Calculations on Sn2Al [I4/mmm] with DFT-PBE yield a unit-cell volume (Z = 2) of 146.4 Å³. With PBE+D3(BJ), we obtain for Al3B3N4Sb2 [Amm2] a unit-cell volume (Z = 2) of 324.4 Å³ and a volume per atom of 13.52 Å³. Calculations on Cs4PdPtNi2H12 [C2/m] with PET-OMat-S (machine-learned potential) yield a unit-cell volume of 693.1 Å³ and a number of atoms in the cell of 40. With r2SCAN+D4, we obtain for Nb2BS MAX phase a unit-cell volume of 112.8 Å³, a number of formula units Z of 2 and a volume per atom of 14.10 Å³. With DFT-PBEsol, we obtain for Fe2Pt3Ni2 [Cm] a unit-cell volume of 180.4 Å³ and a number of formula units Z of 2. Calculations on YInOSe [Pmm2] with DFT-PBE yield a unit-cell volume (4 atoms) of 114.4 Å³. Calculations on Mg3HgSe4 [Cmmm] with DFT-PBEsol yield a unit-cell volume of 338.9 Å³ and a number of formula units Z of 2. Calculations on cesium silver bismuth chloride double perovskite [Fm-3m] with HSEsol yield a unit-cell volume of 1226 Å³ and a number of formula units Z of 4. Calculations on W5Mo3 [Im-3m] with r2SCAN-L yield a unit-cell volume of 255.9 Å³, a number of formula units Z of 2 and a volume per atom of 15.99 Å³. With DFT-r2SCAN, we obtain for Sr2Sn [P42/mnm] a unit-cell volume (6 atoms) of 299.0 Å³. Calculations on TiTaMnNi [F-43m] with MACE-MPA-0 (machine-learned potential) yield a unit-cell volume of 221.2 Å³, a number of formula units Z of 4 and a volume per atom of 13.83 Å³. With DFT-PBEsol, we obtain for La2CoRhO6 [R-3] a unit-cell volume (hexagonal axes) of 355.2 Å³, a number of formula units Z of 3 and a volume per atom of 11.84 Å³. Calculations on Zn2AsI [I-42d] with DFT-r2SCAN yield a unit-cell volume of 436.8 Å³ and a number of formula units Z of 4. With r2SCAN+rVV10, we obtain for Rb2KAcCl6 [Fm-3m] a unit-cell volume (Z = 4) of 1525 Å³ and a volume per atom of 38.12 Å³. Calculations on EuSnI4 [P2/c] with DFT-r2SCAN yield a unit-cell volume of 535.9 Å³ and a number of atoms in the cell of 12. With DFT-HSE06, we obtain for KYIn2I5Cl [P1] a unit-cell volume (Z = 1) of 457.1 Å³. Calculations on HfCu2Zn [Fm-3m] with r2SCAN+rVV10 yield a unit-cell volume of 226.2 Å³ and a number of atoms in the cell of 16. With DFT-r2SCAN, we obtain for YAgSe2 [P-421m] a unit-cell volume of 196.8 Å³ and a number of atoms in the cell of 8. With DFT-HSE06, we obtain for Ga2Te5 [I4/m] a unit-cell volume (Z = 2) of 454.3 Å³ and a volume per atom of 32.45 Å³. With r2SCAN+U, we obtain for potassium hypomanganate (K3MnO4) [I-42m] a unit-cell volume (16 atoms) of 292.2 Å³ and a volume per atom of 18.26 Å³. With EAM (force field), we obtain for PdAg2 [C2/m] a unit-cell volume of 193.8 Å³ and a number of atoms in the cell of 12. With PET-OMAD-S (machine-learned potential), we obtain for NbVMo2 [Fm-3m] a unit-cell volume (Z = 4) of 242.9 Å³ and a volume per atom of 15.18 Å³. Calculations on V8C7 [P4332] with DFT (LDA) yield a unit-cell volume (60 atoms) of 547.8 Å³ and a volume per atom of 9.130 Å³. Calculations on In3PAs2 [P3m1] with DFT-PBEsol yield a unit-cell volume (6 atoms) of 163.7 Å³.